{"formula": "theta-Al2Cu", "sg": "I4/mcm", "xc": "optB86b-vdW", "unit-cell volume [Å³]": 177.0, "number of atoms in the cell": 12, "volume per atom [Å³]": 14.75}
{"formula": "La2SbAs", "sg": "No. 166", "xc": "r2SCAN+rVV10", "unit-cell volume (hexagonal axes) [Å³]": 384.4, "number of formula units Z": 3}
{"formula": "NiAs-type titanium monosulfide", "xc": "SevenNet-0 (machine-learned potential)", "unit-cell volume [Å³]": 59.62, "number of formula units Z": 2, "volume per atom [Å³]": 14.91}
{"formula": "Mg3HgO4", "sg": "No. 47", "xc": "DFT (PBEsol)", "unit-cell volume [Å³]": 86.93, "number of formula units Z": 1, "volume per atom [Å³]": 10.87}
{"formula": "Li2AcBSe3S", "sg": "Cm", "xc": "DFT (r2SCAN)", "unit-cell volume [Å³]": 338.4, "number of formula units Z": 2, "volume per atom [Å³]": 21.15}
{"formula": "magnesium sulfide", "sg": "No. 136", "xc": "DFT (r2SCAN)", "unit-cell volume [Å³]": 188.2, "number of formula units Z": 4}
{"formula": "GaAlSb2", "sg": "No. 115", "xc": "DFT (r2SCAN)", "unit-cell volume [Å³]": 116.4, "number of formula units Z": 1}
{"formula": "TiVN", "sg": "No. 129", "xc": "DFT (r2SCAN)", "unit-cell volume [Å³]": 65.88, "number of formula units Z": 2}
{"formula": "Ru2Ni", "sg": "No. 62", "xc": "DFT (PBEsol)", "unit-cell volume [Å³]": 149.4, "number of atoms in the cell": 12}
{"formula": "CaAgSb", "sg": "No. 216", "xc": "B1WC", "unit-cell volume (Z = 4) [Å³]": 303.6}
{"formula": "TiCu", "sg": "No. 166", "xc": "DFT (PBEsol)", "unit-cell volume (hexagonal axes) [Å³]": 82.61, "number of atoms in the cell": 6}
{"formula": "silver selenide", "sg": "No. 62", "xc": "DFT (r2SCAN)", "unit-cell volume (Z = 4) [Å³]": 244.8}
{"formula": "AgZn2", "sg": "No. 194", "xc": "PET-OMat-S (machine-learned potential)", "unit-cell volume (Z = 4) [Å³]": 188.2}
{"formula": "Ti17O47", "sg": "P2/m", "xc": "DFT (PBEsol)", "unit-cell volume [Å³]": 853.6, "number of formula units Z": 1}
{"formula": "Ag2MoTe4O12", "sg": "C2/c", "xc": "DFT (r2SCAN)", "unit-cell volume (Z = 4) [Å³]": 1131, "volume per atom [Å³]": 14.88}
{"formula": "CsCaAsI6", "sg": "No. 149", "xc": "r2SCAN+rVV10", "unit-cell volume [Å³]": 432.4, "number of formula units Z": 1}
{"formula": "demartinite (potassium hexafluorosilicate)", "xc": "hybrid DFT (HSE06)", "unit-cell volume [Å³]": 261.7, "number of atoms in the cell": 18}
{"formula": "MnCoNiGa", "sg": "No. 216", "xc": "DFT (r2SCAN)", "unit-cell volume (Z = 4) [Å³]": 189.0}
{"formula": "Hf2SiSe", "sg": "P63/mmc", "xc": "DFT (PBEsol)", "unit-cell volume [Å³]": 153.7, "number of atoms in the cell": 8}
{"formula": "HgS", "sg": "P42/mnm", "xc": "r2SCAN+D3(BJ)", "unit-cell volume [Å³]": 215.0, "number of formula units Z": 4}
{"formula": "In5AlSb6", "sg": "No. 6", "xc": "DFT (r2SCAN)", "unit-cell volume (Z = 1) [Å³]": 410.1}
{"formula": "K3DyY2Se6", "sg": "C2/m", "xc": "r2SCAN+rVV10", "unit-cell volume [Å³]": 683.8, "number of atoms in the cell": 24}
{"formula": "Ca2Pd2Bi", "sg": "No. 71", "xc": "DFT (r2SCAN)", "unit-cell volume [Å³]": 234.7, "number of formula units Z": 2, "volume per atom [Å³]": 23.47}
{"formula": "chlorotrifluorosilane", "sg": "No. 160", "xc": "r2SCAN+rVV10", "unit-cell volume (hexagonal axes, 15 atoms) [Å³]": 270.6, "volume per atom [Å³]": 18.04}
{"formula": "Mn9Zn3O16", "sg": "No. 5", "xc": "PBE+U", "unit-cell volume (56 atoms) [Å³]": 640.1}
{"formula": "Fe2MnSi", "sg": "Fm-3m", "xc": "DFT (r2SCAN)", "unit-cell volume (Z = 4) [Å³]": 172.6}
{"formula": "Cs4Pm3YS8", "sg": "R-3m", "xc": "r2SCAN+rVV10", "unit-cell volume (hexagonal axes) [Å³]": 1438, "number of atoms in the cell": 48}
{"formula": "KTl2TcBr8", "sg": "P2/m", "xc": "r2SCAN+rVV10", "unit-cell volume (Z = 1) [Å³]": 391.0}
{"formula": "orthorhombic silver sulfate", "xc": "DFT (PBEsol)", "unit-cell volume (Z = 8) [Å³]": 759.1}
{"formula": "FrOsF6", "sg": "No. 166", "xc": "hybrid DFT (HSE06)", "unit-cell volume (hexagonal axes, 24 atoms) [Å³]": 497.0, "volume per atom [Å³]": 20.71}
{"formula": "NaLi2AcAs2", "sg": "No. 164", "xc": "DFT (r2SCAN)", "unit-cell volume (Z = 1) [Å³]": 130.8}
{"formula": "In2Ga4AsP3Bi2", "sg": "No. 5", "xc": "PET-OMAD-S (machine-learned potential)", "unit-cell volume [Å³]": 615.1, "number of formula units Z": 2}